Task: estimate the DFT (r2SCAN) result for CaMg2Au4Ga (space group R-3m).
Answer: magnitude of CQ(Mg) 7.14 MHz, Mg NQR frequency ν_NQR (highest line) 2.14 MHz, principal EFG component Vzz at the Ga site -0.51 ×10²¹ V/m², asymmetry parameter of the electric field gradient at Ga 0.00, magnitude of CQ(Ga) 2.10 MHz and Ga NQR frequency ν_NQR (highest line) 1.05 MHz

Task: estimate the DFT (r2SCAN) result for BaLaMg2Sn2 (space group No. 164).
Answer: magnitude of CQ(La) 1.43 MHz, La NQR frequency ν_NQR (highest line) 0.307 MHz, principal EFG component Vzz at the Mg site 2.28 ×10²¹ V/m², asymmetry parameter of the electric field gradient at Mg 0.00, magnitude of CQ(Mg) 11.0 MHz and Mg NQR frequency ν_NQR (highest line) 3.29 MHz

Task: estimate the DFT (r2SCAN) result for La2Ir4Ge3As (space group No. 115).
Answer: magnitude of CQ(As) 45.7 MHz and As NQR frequency ν_NQR (highest line) 22.9 MHz

Q: What does DFT (r2SCAN) give for Pd8CuGa2 (space group Immm)?
A: The magnitude of CQ(Ga) is 4.78 MHz and the Ga NQR frequency ν_NQR (highest line) is 2.61 MHz.

Q: What does DFT (r2SCAN) give for Ti4CoN2 (space group No. 63)?
A: The magnitude of CQ(N) is 0.067 MHz and the N NQR frequency ν_NQR (highest line) is 0.059 MHz.

Q: What does r²SCAN+rVV10 give for Ba2SrTe2 (space group No. 127)?
A: The magnitude of CQ(Sr) is 38.8 MHz, the Sr NQR frequency ν_NQR (highest line) is 6.46 MHz, the principal EFG component Vzz at the Te site is -4.88 ×10²¹ V/m² and the asymmetry parameter of the electric field gradient at Te is 0.61.

Q: What does r²SCAN+U give for SrCeEuNbO6 (space group P-1)?
A: The magnitude of CQ(Eu) is 276 MHz and the Eu NQR frequency ν_NQR (highest line) is 79.0 MHz.

Task: estimate the DFT (r2SCAN) result for LaPd2Zn (space group No. 62).
Answer: magnitude of CQ(Pd) 135 MHz, Pd NQR frequency ν_NQR (highest line) 37.5 MHz, principal EFG component Vzz at the Zn site 6.35 ×10²¹ V/m², asymmetry parameter of the electric field gradient at Zn 0.24, magnitude of CQ(Zn) 18.7 MHz and Zn NQR frequency ν_NQR (highest line) 5.56 MHz

Task: estimate the r²SCAN+rVV10 result for KCaInCl6 (space group No. 163).
Answer: magnitude of CQ(Ca) 0.818 MHz, Ca NQR frequency ν_NQR (highest line) 0.175 MHz, principal EFG component Vzz at the In site -0.22 ×10²¹ V/m², asymmetry parameter of the electric field gradient at In 0.00, magnitude of CQ(In) 4.02 MHz and In NQR frequency ν_NQR (highest line) 0.670 MHz

Task: estimate the DFT (r2SCAN) result for CrMnNi14 (space group No. 123).
Answer: magnitude of CQ(Mn) 3.53 MHz and Mn NQR frequency ν_NQR (highest line) 1.06 MHz

Task: estimate the DFT (r2SCAN) result for La2Ir4AlGe3 (space group P-4m2).
Answer: magnitude of CQ(Al) 3.38 MHz and Al NQR frequency ν_NQR (highest line) 1.02 MHz

Q: What does DFT (r2SCAN) give for MgPd8Al2 (space group Immm)?
A: The magnitude of CQ(Al) is 2.19 MHz and the Al NQR frequency ν_NQR (highest line) is 0.598 MHz.